Computed values

We ran vdW-DF-cx on beta-MnS (F-43m) and found that its TO phonon wavenumber at the Brillouin zone centre is 300 cm^-1.